Computed values

AgPdBr₃ in #2 by HSE06 => theoretical band gap 2.3 eV
Li₅GaS₄ in #11, electrons as charge carriers by r2SCAN with spin–orbit coupling => highest power factor over relaxation time (300 K) 5.2 ×10¹⁰ W/(m K² s), highest power factor over relaxation time (600 K) 14 ×10¹⁰ W/(m K² s), highest power factor over relaxation time (900 K) 24 ×10¹⁰ W/(m K² s)
TiMo₈ in #12 by r2SCAN => elastic constant (C11) 382 GPa, elastic constant (C12) 182 GPa, elastic constant (C13) 197 GPa, elastic constant (C22) 394 GPa, elastic constant (C23) 185 GPa, elastic constant (C33) 378 GPa
AgIrTeO₆ in #163, at 300 kelvin by r2SCAN => lattice thermal conductivity (a) 8.3 W/(m K), lattice thermal conductivity (b) 8.3 W/(m K), lattice thermal conductivity (c) 1.6 W/(m K)